At the r2SCAN+rVV10 level, CsPbBiBr6 (P2_1) shows a magnetic moment of 0.00 μB per formula unit.